At the r2SCAN level, La3Ni2Si4 (C2/m) shows a unit cell volume of 378.7 Å³ and a number of formula units Z of 2.

According to r2SCAN+rVV10, GaAl3N3Bi (P3m1) has a unit cell volume of 118.3 Å³ and a number of atoms in the cell of 8.

At the r2SCAN level, Ag2Ge13O24 (P2/m) shows a unit cell volume (Z = 2) of 796.4 Å³ and a volume per atom of 10.21 Å³.

At the PBE level, Hf3Ge3N8 (Imm2) shows a unit cell volume of 342.5 Å³ and a number of atoms in the cell of 28.

At the r2SCAN level, YbCdSi (P63/mmc) shows a unit cell volume (Z = 2) of 131.0 Å³.

According to vdW-DF, CdO (R3m) has a unit cell volume (hexagonal axes, 18 atoms) of 311.5 Å³.

According to r2SCAN, Sr2Rh5Bi4 (Fmmm) has a unit cell volume of 1049 Å³ and a number of atoms in the cell of 44.

At the r2SCAN+U+rVV10 level, Co7Si6O12Cl14 (P-3) shows a unit cell volume (Z = 2) of 1399 Å³ and a volume per atom of 17.93 Å³.

According to mBEEF, Ba3HfSn2O9 (P-3m1) has a unit cell volume of 214.3 Å³, a number of formula units Z of 1 and a volume per atom of 14.29 Å³.

At the PBEsol level, CaCdSn (P63mc) shows a unit cell volume (6 atoms) of 153.1 Å³ and a volume per atom of 25.52 Å³.

At the PBEsol level, LaAlSi2 (P-3m1) shows a unit cell volume of 168.6 Å³ and a number of atoms in the cell of 8.

According to r2SCAN, YMg4Cu (Cmmm) has a unit cell volume (48 atoms) of 1054 Å³ and a volume per atom of 21.95 Å³.

At the PBEsol level, Sr2Pb (Pnma) shows a unit cell volume of 450.8 Å³, a number of formula units Z of 4 and a volume per atom of 37.57 Å³.

According to PET-OMat-S (machine-learned potential), CsCo2S2 (I4/mmm) has a unit cell volume (10 atoms) of 200.5 Å³ and a volume per atom of 20.05 Å³.

According to HSE06, Fr4HgP2 (C2/m) has a unit cell volume of 668.8 Å³ and a number of formula units Z of 2.

According to r2SCAN, YAl2Si2 (P-3m1) has a unit cell volume of 100.1 Å³ and a number of atoms in the cell of 5.

At the r2SCAN level, Sc3O2Se2 (C2/m) shows a unit cell volume of 239.4 Å³, a number of atoms in the cell of 14 and a volume per atom of 17.10 Å³.

At the PBE+D3 level, CaSi6 (Cmcm) shows a unit cell volume of 510.2 Å³ and a number of atoms in the cell of 28.

At the r2SCAN level, V2Mn5Co2Al3 (Immm) shows a unit cell volume (Z = 2) of 305.8 Å³.

According to r2SCAN+rVV10, Sr5Bi2Te2 (R3) has a unit cell volume (hexagonal axes) of 3004 Å³ and a number of formula units Z of 9.

At the r2SCAN+D4 level, LaSb3S6 (Pc) shows a unit cell volume (Z = 2) of 502.2 Å³.

At the PBEsol level, NaLuPoTe (R-3m) shows a unit cell volume (hexagonal axes, Z = 6) of 740.6 Å³ and a volume per atom of 30.86 Å³.

At the r2SCAN level, Ti4S (P2/c) shows a unit cell volume (Z = 2) of 171.7 Å³ and a volume per atom of 17.17 Å³.

At the HSE06 level, VSn (Cmmm) shows a unit cell volume of 233.2 Å³, a number of formula units Z of 6 and a volume per atom of 19.44 Å³.